Simulation summary

Within r2SCAN+U, Li2Mg3MnO6 (lithium magnesium manganese oxide) (C2/m) is found to have a magnetic moment per formula unit of 3.0 μB. ScAsSe3 (P6_3/m) was studied in r2SCAN+rVV10, where its magnetic moment per formula unit equals 0.00 μB. ThMn2GaGe (thorium manganese gallium germanide) (I4mm) was studied in DFT (r2SCAN), where its magnetic moment per formula unit equals 0.00 μB. MgMn5SSe5 (Cm) was studied in DFT (r2SCAN) (remark: not the ground state), where its magnetic moment per formula unit equals 25.00 μB. CuFeO3 (copper iron oxide) (R-3) was studied in hybrid DFT (HSE06), where its magnetic moment per formula unit equals 3.0 μB. Within DFT (r2SCAN), the Ti-Mn-Rh-Co compound TiMnRhCo (F-43m) is found to have a magnetic moment per formula unit of 4.98 μB. Ag2GaAlTe4 (I-42m) was studied in r2SCAN+rVV10, where its magnetic moment per formula unit equals 0.00 μB. Within PBE0, Ba16Hf7RuO32 (barium hafnium ruthenium oxide) (P4/mmm) (remark: the magnetic order is undecided) is found to have a magnetic moment per formula unit of 2.00 μB. Within DFT (r2SCAN), PdB2O4 (I-42d) is found to have a magnetic moment per formula unit of 0.00 μB. Co2NiZnN (P4/mmm) was studied in DFT (r2SCAN), where its magnetic moment per formula unit equals 3.09 μB. Within DFT (r2SCAN), VF4 (vanadium fluoride) (P2_1/c) (remark: other calculations of this phase find no net moment) is found to have a magnetic moment per formula unit of 1.0 μB. Within rev-vdW-DF2, VSi2C2Sn (P3m1) (remark: another spin order may be lower) is found to have a magnetic moment per formula unit of 1.39 μB.